Formula	Symmetry	Case	Theory	Remark	Result
TmVO3	Pnma	-	r2SCAN+U and HSE06	-	static k value 18.3
Ca₄Ta₂O₉	P6₃/m	-	r2SCAN	-	in-plane (ab) hole effective mass 3.8 m_e; hole eff. mass (c direction) 18 m_e
Tl₆SI₄	P4/mnc	-	r2SCAN+rVV10	-	single-axis rms displacement u_rms (Tl, 298 K) 0.179 Å; single-axis rms displacement u_rms (S, 298 K) 0.142 Å; single-axis rms displacement u_rms (I, 298 K) 0.180 Å
Mg2VN3	Cmc21	-	r2SCAN	-	ε_inf 5.69; ε0 − ε∞ 6.19; index of refraction (n) 2.39; double refraction 0.109; normal-incidence reflectance below the band gap 0.167; electronic dipole polarizability 10.5 Å³ per formula unit
Ba₅CAs₂	Pnma	-	r2SCAN	-	magnetic moment per atom 0.00 μB/atom
LiTiO(PO₄)	Pnma	hole carriers	HSE06 + SOC	-	thermopower at 300 K for a doping level of 1e+18 cm⁻³ 687 μV K⁻¹; thermopower at 300 K for a doping level of 1e+19 cm⁻³ 489 μV K⁻¹; thermopower at 300 K for a doping level of 1e+20 cm⁻³ 293 μV K⁻¹; thermopower at 300 K for a doping level of 1e+21 cm⁻³ 115 μV K⁻¹
CaBi₂O₆	P3̄1m	n-type carriers	r2SCAN + SOC	-	thermopower at 900 K for a doping level of 1e+18 cm⁻³ -519 μV K⁻¹; thermopower at 900 K for a doping level of 1e+19 cm⁻³ -323 μV K⁻¹; thermopower at 900 K for a doping level of 1e+20 cm⁻³ -146 μV K⁻¹
Co₂Ni₂Pt₃	C2/m	-	r2SCAN	-	average Co Bader charge 0.30 e; average Ni Bader charge 0.18 e; average Pt Bader charge -0.32 e
URuSi(201) surface	Pnma	-	r2SCAN	-	work function 3.43 eV
Sr3Al2In4	C2/m	-	r2SCAN	-	elastic Debye temperature θD 251.4 K
CaCoNi₃O₈	R3̄m	-	PBEsol	-	bulk elastic modulus 102 GPa
YZn₅(0001) surface	P6/mmm	YZn₂-terminated, with 3 Zn beneath	r2SCAN	-	work function 4.26 eV
CaMnF₅	P2₁/c	-	HSE06	-	calculated lowest direct bandgap 3.96 eV
TaVIr2O8	Immm	+1% biaxial strain in the (001) plane, other dimensions held	PBEsol	-	lowest optical-branch frequency at the BZ center (negative for an imaginary mode) 50.99 cm^-1
Li₂SnI₆	R3̄	-	rVV10	without LO-TO splitting	maximum zone-center phonon frequency (no LO-TO splitting) 225 cm^-1
Rb₃Nb(O₂)₄	I4̄2m	n-type carriers	HSE06 + SOC	-	max. power factor/τ (T = 300 K) 5.0 ×10¹⁰ W/(m K² s); max. power factor/τ (T = 600 K) 7.7 ×10¹⁰ W/(m K² s); max. power factor/τ (T = 900 K) 7.2 ×10¹⁰ W/(m K² s)
Ti₃FeAs₂	P4̄m2	-	r2SCAN	-	number of 3d electrons per titanium atom in filled states 3.1; band center ε_3d − EF of occupied Ti states -2.09 eV; number of 3d electrons per iron atom in filled states 6.8; band center ε_3d − EF of occupied Fe states -2.56 eV; number of 4s electrons per arsenic atom in filled states 1.5; band center ε_4s − EF of occupied As states -12.41 eV
Hf2Fe2Co5	Fmmm	-	r2SCAN	-	Hf spin moment magnitude (with SOC) 0.32 μB; Fe spin moment magnitude (with SOC) 2.59 μB; net spin magnetisation including spin-orbit coupling 11.44 μB per formula unit
Pb₄CdSTe₄	R3̄m	at 2 GPa	r2SCAN	-	lowest optical-branch frequency at the BZ center (negative for an imaginary mode) 32.86 cm^-1
Li₆LaPd₂	P4/mmm	-	r2SCAN	-	optical dielectric constant (real part, 633 nm) -7.3; imaginary part of the dielectric function at 633 nm 6.0
InGeTe₃	P3̄1m	Br substitutional on Te (Br_Te), under the most favorable growth conditions for the defect	r2SCAN+rVV10 with HSE06 band edges	further charges may be stable	formation energy (charge +1, Fermi level at VBM) -0.17 eV; formation energy (charge -1, Fermi level at VBM) 1.71 eV
NiPd₆Cu₇	R3̄	-	r2SCAN	-	volumetric mass density 10.45 g/cc; energy relative to competing phases 33 meV per atom; cohesive energy Ec 4.12 eV/atom; electronic density of states at the Fermi level N(EF) 0.46 per eV per atom
C₁₀H₁₂ClN₃O	P1̄	-	r2SCAN+rVV10 shifted to the HSE06 gap	-	photon energy at which the direct absorption coefficient reaches 1 μm⁻¹ 4.17 eV; calculated absorption threshold measured from the band-gap energy 0.04 eV; photon energy at which the direct absorption coefficient reaches 10 μm⁻¹ 4.24 eV; direct optical absorption coefficient α at λ = 589 nm 0.00 per μm; photovoltaic efficiency limit of a 0.5 μm film from direct optical transitions 0.0 %
Nb₂CSe₂(0001) surface	P3m1	-	r2SCAN+rVV10	-	surface energy 0.21 J m-2